Within DFT-PBEsol, Ba2ZrTiO6 (P4/mmm) is found to have a volume of the conventional unit cell (10 atoms) of 135.6 Å³. Within PET-OMat-S+D3(BJ) (machine-learned potential), AuGaGeSe4 (I-4) is found to have a unit cell volume (Z = 2) of 341.2 Å³. Within DFT-r2SCAN, NaWO3 (R-3c) is found to have a volume of the unit cell (hexagonal axes) of 345.6 Å³, a number of formula units Z of 6 and a volume per atom of 11.52 Å³. Within PET-OMat-S (machine-learned potential), Hg2Zn3S4Se (R3m) is found to have a unit-cell volume (hexagonal axes) of 702.4 Å³, a number of formula units Z of 3 and a volume per atom of 23.41 Å³. Within DFT-HSE06, Co2CuAl4 (I4/mmm) is found to have a unit-cell volume of 188.8 Å³ and a number of atoms in the cell of 14. Within r2SCAN+U, distrontium cerate (No. 55) is found to have a volume of the conventional unit cell (Z = 2) of 228.9 Å³. Within r2SCAN+U, red bronze KMo3O9 (C2/m) is found to have a volume of the conventional unit cell of 718.1 Å³ and a number of formula units Z of 4. Within DFT-PBEsol, TaNb3O8 (No. 71) is found to have a cell volume V (24 atoms) of 279.9 Å³. Li4Ba2Ca2SbAs3 (Cm) was studied in DFT-r2SCAN, where its unit cell volume equals 593.5 Å³, its number of formula units Z equals 2 and its volume per atom equals 24.73 Å³. CdZn3SSe3 (No. 8) was studied in DFT-r2SCAN, where its conventional cell volume equals 372.6 Å³, its number of atoms in the cell equals 16 and its volume per atom equals 23.29 Å³. Within r2SCAN+rVV10, barium magnesium fluoride (No. 36) is found to have a cell volume V (Z = 4) of 340.3 Å³ and a volume per atom of 14.18 Å³. Nb4AlGa (No. 65) was studied in DFT-r2SCAN, where its unit cell volume equals 207.0 Å³ and its number of atoms in the cell equals 12. Within DFT-PBE, zinc-blende aluminum phosphide (No. 216) is found to have a unit cell volume of 167.4 Å³ and a number of formula units Z of 4. Within DFT-PBE, LaHg5 (No. 191) is found to have a cell volume (6 atoms) of 163.1 Å³. HfSi2O6 (No. 21) was studied in DFT-PBEsol, where its unit-cell volume (Z = 2) equals 305.1 Å³ and its volume per atom equals 16.95 Å³. CoPtNiSi3 (R3m) was studied in DFT-r2SCAN, where its unit cell volume (hexagonal axes, 18 atoms) equals 242.6 Å³. Within DFT-r2SCAN, K2LiFeH6 (No. 225) is found to have a volume of the unit cell of 456.8 Å³ and a number of formula units Z of 4. CSi4 (No. 74) was studied in PET-MAD-S 1.6 (machine-learned potential), where its cell volume (20 atoms) equals 312.5 Å³ and its volume per atom equals 15.63 Å³. Within DFT-PBE, Li2Mn3V2Cl12 (P312) is found to have a unit cell volume of 396.3 Å³, a number of atoms in the cell of 19 and a volume per atom of 20.86 Å³. Sr3Zr3In2N2 (No. 115) was studied in PET-MAD-S 1.6 (machine-learned potential), where its unit cell volume (Z = 1) equals 227.0 Å³. TaCu (No. 187) was studied in EAM (force field), where its unit-cell volume equals 28.62 Å³ and its number of formula units Z equals 1. Within EAM (force field), Zr2PdAl3 (No. 194) (remark: doubtful: it relaxed to a cell whose proportions differ from the given one's by over 8%) is found to have a unit cell volume (12 atoms) of 219.6 Å³ and a volume per atom of 18.30 Å³. Within DFT-PBEsol, Pd4Au3Al (No. 69) is found to have a cell volume V (32 atoms) of 489.5 Å³ and a volume per atom of 15.30 Å³. Within DFT-r2SCAN, HfNbCN (No. 123) is found to have a unit cell volume of 46.04 Å³ and a number of formula units Z of 1. scandium monogermanide (No. 11) was studied in DFT-r2SCAN, where its volume of the unit cell equals 76.23 Å³ and its number of formula units Z equals 2. Within r2SCAN+rVV10, Na2GaAlO4 (No. 7) is found to have a unit cell volume of 200.6 Å³ and a number of atoms in the cell of 16. Rb4ZrTiSb4 (I222) was studied in PET-OMat-S (machine-learned potential), where its cell volume V equals 863.9 Å³, its number of formula units Z equals 2 and its volume per atom equals 43.20 Å³. GdGePO (No. 166) was studied in r2SCAN+rVV10, where its unit cell volume (hexagonal axes) equals 456.5 Å³ and its number of formula units Z equals 6. NbW3Se7S (No. 6) was studied in GFN1-xTB (tight binding) (remark: doubtful: it relaxed to a cell whose proportions differ from the given one's by over 8%), where its unit cell volume (12 atoms) equals 217.8 Å³. Within PET-OMat-S (machine-learned potential), Cu5AgP (No. 123) is found to have a unit cell volume (7 atoms) of 94.75 Å³. YCd2SbO6 (No. 146) was studied in DFT-r2SCAN, where its unit-cell volume (hexagonal axes, 30 atoms) equals 395.0 Å³. SiGe3O8 (No. 12) was studied in DFT-PBEsol, where its unit cell volume (24 atoms) equals 216.3 Å³.